First-principles data

Heusler TbAu2In
functional: r²SCAN
perceptual lightness L*: 89
CIELAB a* (+ red, − green): -4
b* value: 19
CIELAB chroma: 20